r2SCAN run on YWB4 in Pbam (remark: without scattering by electrons; metallic, and in good metals electrons carry most of the heat; the lattice part leaves out scattering by electrons, so may be too high) finished: r2SCAN-BTE κl ∥ a at room temperature = 37.99 W/(m K), κph(300 K) parallel to b from the Peierls–Boltzmann equation at the r²SCAN level = 27.79 W/(m K), κph ∥ c (300 K, BTE, r2SCAN) = 52.34 W/(m K), average lattice thermal conductivity κL at room temperature without isotope scattering (Boltzmann transport equation, r2SCAN) = 41.39 W/(m K), lattice contribution to the thermal conductivity at room temperature, maximized over direction (Boltzmann equation, r2SCAN functional) = 52.34 W/(m K)
r2SCAN+rVV10 with HSE06 band edges run on Fm-3m Cs2PtCl6 (111) covered by Fm-3m Au (111), fit 2 (remark: this method failed a lab check: a barrier's change between two metals on one substrate) finished: electron barrier height = 0.568 eV, hole barrier height = 2.59 eV